First-principles data

crystal	space group	method	remark	net magnetic moment [μB per formula unit]
CuRh2O4	Pnma	r2SCAN+U	-	0.00
monoclinic Ca<sub>2</sub>Ti<sub>3</sub>Ge<sub>4</sub>	#14	r²SCAN	-	2.05
orthorhombic HgMo<sub>4</sub>S<sub>8</sub>	#36	r²SCAN	-	0.00
LiMgHf2Al2	P-4m2	PBE	-	0.00
AlRh2O6	P42/mnm	r²SCAN	-	0.00
monoclinic Mg<sub>4</sub>ZnS<sub>5</sub>	#10	r2SCAN+rVV10	-	0.00
tetragonal CeTi<sub>2</sub>Ge<sub>2</sub>Sb	#99	r²SCAN	another spin order may be lower	2.84
trigonal FeGa<sub>15</sub>Si<sub>16</sub>O<sub>48</sub>	#157	r²SCAN	the magnetic order is undecided	5.00
orthorhombic YBO<sub>3</sub>	#62	r²SCAN	-	0.00
tetragonal SrTa<sub>2</sub>O<sub>6</sub>	#123	r²SCAN	-	0.00
monoclinic V<sub>7</sub>CrGa<sub>4</sub>N<sub>4</sub>	#12	r²SCAN	-	0.00
α-PbO2-type GeO<sub>2</sub>	-	r²SCAN	-	0.00
trigonal SrMg<sub>2</sub>Sb<sub>2</sub>	#164	r²SCAN	-	0.00
CoNi2Si3	Cmmm	r²SCAN	the magnetic order is undecided	0.32
tetragonal Cd<sub>7</sub>Se<sub>6</sub>Cl<sub>2</sub>	#115	r2SCAN+rVV10	-	0.00
trigonal ScTi<sub>3</sub>Fe<sub>8</sub>	#156	r²SCAN	-	13.89
rhombohedral CaMg<sub>2</sub>Ni<sub>9</sub>	#166	r²SCAN	-	3.85
cubic ScZrCo<sub>2</sub>	#225	r²SCAN	-	1.2
β-Cu<sub>2</sub>As<sub>2</sub>O<sub>7</sub>	-	vdW-DF3-opt2	-	0.00
orthorhombic Ba<sub>2</sub>LaGaSe<sub>5</sub>	#46	SCAN	-	0.00
hexagonal RbPbSb	#186	HSEsol	-	0.00
tetragonal Ru<sub>4</sub>Al<sub>3</sub>B<sub>2</sub>	#123	r²SCAN	-	0.00
tetragonal V<sub>5</sub>Ge<sub>3</sub>	#140	r2SCANh	in its own antiferromagnetic order	0.00
cubic CaRuO3	Pm-3m	PBE	another spin order may be lower	2.01
IrHfSr2O6	C2/m	HSE06	-	1.0
orthorhombic Y<sub>2</sub>Te<sub>3</sub>	#71	HSE06+D3	-	0.00
tetragonal Zr<sub>2</sub>FeCo	#123	r²SCAN	-	1.34
CsCl-type LaCd	-	r²SCAN	-	0.43
orthorhombic Ra<sub>2</sub>SbTe<sub>2</sub>F<sub>3</sub>	#39	rev-vdW-DF2	-	0.00
tetragonal Ag<sub>2</sub>VCl<sub>5</sub>Br	#107	r²SCAN	another spin order may be lower	1.28
rock-salt CaSe	-	r²SCAN	-	0.00
monoclinic CuNi<sub>40</sub>IrTe<sub>32</sub>	#6	r²SCAN	-	0.12